{"compound": "C20H20CoN6O10", "space_group": "P-1", "method": "r2SCAN+rVV10 shifted to the HSE06 gap", "computed absorption onset relative to the band gap [eV]": 0.01, "α at 589 nm (direct transitions only) [per μm]": 0.00, "ideal solar conversion efficiency of a 0.5 micron thick PV cell without phonon-assisted absorption [%]": 9.8}
{"compound": "Sc3OsC3", "space_group": "Cmcm", "method": "DFT-r2SCAN", "Fermi-level density of states [per eV per atom]": 0.53}
{"compound": "RbTlS", "space_group": "Pnma", "method": "r2SCAN+rVV10", "electric field gradient V_zz at S [×10²¹ V/m²]": -2.10, "quadrupole asymmetry parameter for sulfur": 0.57, "magnitude of the S quadrupole coupling constant [MHz]": 3.52, "S NQR frequency ν_NQR (highest line) [MHz]": 1.86}
{"compound": "GaBN₂", "space_group": "P3m1", "system": "(0001) in-plane biaxial strain of +2%", "method": "DFT-PBEsol", "reciprocal of the direction-averaged inverse hole effective mass [m0]": 0.691, "ΔE vs. the undeformed cell [meV atom⁻¹]": 10.52, "average in-plane stress (σ_xx + σ_yy)/2 (tensile > 0) [GPa]": 9.716}